First-principles data

In4Al2B2Sb7As (Imm2, No. 44) by r2SCAN → average distance from Sb to the nearest atom 2.457 angstrom